* La₂IrPdAs₂O₂ (P-4m2): DFT-r2SCAN Re εr at 633 nm wavelength 7.8, Im(ε) at 633 nm 1.2